DFT results

1. ZnFeMoO₄ (No. 74): r²SCAN+U cell volume 317.8 Å³, number of atoms in the cell 28, volume per atom 11.35 Å³